Crystal & Space group & System & Functional & Remark & Result \\
\hline
SrTaF7 & No. 11 & point defect F_i, at the chemical potential limit most favorable to the defect & r2SCAN with HSE06 band edges & - & formation energy in the +1 charge state with the Fermi level at the valence band maximum 1.07 eV; formation energy in the 0 charge state with the Fermi level at the valence band maximum 1.03 eV; formation energy in the -1 charge state with the Fermi level at the valence band maximum 4.19 eV \\
Sr3GeO & Pnma & Ge vacancy, in the growth that favours it most & r2SCAN+rVV10 with HSE06 band edges & further charges may be stable & formation energy in the +3 charge state with the Fermi level at the valence band maximum 0.91 eV; formation energy in the +2 charge state with the Fermi level at the valence band maximum 0.32 eV; formation energy in the +1 charge state with the Fermi level at the valence band maximum 1.03 eV; formation energy in the 0 charge state with the Fermi level at the valence band maximum 1.75 eV \\
BaB2Se6 & No. 64 & point defect V_B, at the chemical potential limit most favorable to the defect & r2SCAN with HSE06 band edges & further charges may be stable & formation energy in the +3 charge state with the Fermi level at the valence band maximum 1.67 eV; formation energy in the +1 charge state with the Fermi level at the valence band maximum 1.08 eV; formation energy in the 0 charge state with the Fermi level at the valence band maximum 1.61 eV; formation energy in the -1 charge state with the Fermi level at the valence band maximum 2.40 eV \\
ScTaO4 & No. 30 & point defect Mg_Sc, at the chemical potential limit most favorable to the defect & r2SCAN with HSE06 band edges & further charges may be stable & formation energy in the +1 charge state with the Fermi level at the valence band maximum 0.98 eV; formation energy in the 0 charge state with the Fermi level at the valence band maximum 1.77 eV; formation energy in the -1 charge state with the Fermi level at the valence band maximum 2.74 eV \\
Cu2CdSiTe2Se2 & No. 42 & point defect N_Se, at the chemical potential limit most favorable to the defect & r2SCAN+rVV10 with HSE06 band edges & - & formation energy in the 0 charge state with the Fermi level at the valence band maximum 3.42 eV; formation energy in the -1 charge state with the Fermi level at the valence band maximum 3.46 eV \\
orthorhombic BaGeO3 & - & point defect Cl_O, 4a site, fractional coordinates 0.24, 0.62, 0.68, growth limit where the defect forms most readily & r2SCAN with HSE06 band edges & - & formation energy in the +1 charge state with the Fermi level at the valence band maximum -1.47 eV; formation energy in the 0 charge state with the Fermi level at the valence band maximum 2.34 eV; formation energy in the -1 charge state with the Fermi level at the valence band maximum 5.56 eV \\
AlGeP & P3m1 & Si on P's site, site 1c at 2/3 1/3 0.41, in the growth that favours it most & r2SCAN with HSE06 band edges & - & formation energy in the 0 charge state with the Fermi level at the valence band maximum 0.87 eV; formation energy in the -1 charge state with the Fermi level at the valence band maximum 0.91 eV \\
BiAsO4 & P21/c & interstitial O, in the growth that favours it most & r2SCAN with HSE06 band edges & further charges may be stable & formation energy in the +2 charge state with the Fermi level at the valence band maximum 0.63 eV; formation energy in the +1 charge state with the Fermi level at the valence band maximum 1.77 eV; formation energy in the 0 charge state with the Fermi level at the valence band maximum 2.73 eV; formation energy in the -1 charge state with the Fermi level at the valence band maximum 5.15 eV; formation energy in the -2 charge state with the Fermi level at the valence band maximum 6.93 eV \\
RhGeTe & No. 61 & point defect V_Te, at the chemical potential limit most favorable to the defect & r2SCAN with HSE06 band edges & further charges may be stable & formation energy in the +2 charge state with the Fermi level at the valence band maximum 1.84 eV; formation energy in the +1 charge state with the Fermi level at the valence band maximum 2.18 eV \\
ZrO2 & No. 29 & point defect F_i, at the chemical potential limit most favorable to the defect & r2SCAN with HSE06 band edges & - & formation energy in the +2 charge state with the Fermi level at the valence band maximum -0.28 eV; formation energy in the 0 charge state with the Fermi level at the valence band maximum 2.51 eV; formation energy in the -1 charge state with the Fermi level at the valence band maximum 3.87 eV \\
IrF3 & R-3c & interstitial H, in the growth that favours it most & r2SCAN with HSE06 band edges & - & formation energy in the +1 charge state with the Fermi level at the valence band maximum 1.31 eV; formation energy in the -1 charge state with the Fermi level at the valence band maximum 4.36 eV \\
BaYAgSe3 & Cmcm & Ba on Y's site, in the growth that favours it most & r2SCAN+rVV10 with HSE06 band edges & - & formation energy in the 0 charge state with the Fermi level at the valence band maximum 1.28 eV; formation energy in the -1 charge state with the Fermi level at the valence band maximum 1.31 eV \\
LiInMo3O8 & No. 156 & point defect V_Mo, at the chemical potential limit most favorable to the defect & r2SCAN with HSE06 band edges & - & formation energy in the +2 charge state with the Fermi level at the valence band maximum 0.29 eV; formation energy in the +1 charge state with the Fermi level at the valence band maximum 1.06 eV; formation energy in the 0 charge state with the Fermi level at the valence band maximum 2.09 eV; formation energy in the -1 charge state with the Fermi level at the valence band maximum 3.67 eV; formation energy in the -2 charge state with the Fermi level at the valence band maximum 5.58 eV \\
olivine-type Ca2GeO4 & - & point defect Ge_i, at the chemical potential limit most favorable to the defect & r2SCAN with HSE06 band edges & further charges may be stable & formation energy in the +4 charge state with the Fermi level at the valence band maximum -6.37 eV; formation energy in the +3 charge state with the Fermi level at the valence band maximum -4.61 eV; formation energy in the +2 charge state with the Fermi level at the valence band maximum -2.88 eV; formation energy in the 0 charge state with the Fermi level at the valence band maximum 4.27 eV \\
Cu2ZnSiS4 & No. 31 & point defect N_S, 2a site, fractional coordinates 0, 0.68, 0.34, growth limit where the defect forms most readily & r2SCAN with HSE06 band edges & further charges may be stable & formation energy in the 0 charge state with the Fermi level at the valence band maximum 2.35 eV; formation energy in the -1 charge state with the Fermi level at the valence band maximum 3.05 eV \\
InSbSe & Pm & S on Se's site, site 1a at 0.6 0 0.86, in the growth that favours it most & r2SCAN+rVV10 with HSE06 band edges & - & formation energy in the 0 charge state with the Fermi level at the valence band maximum 0.06 eV \\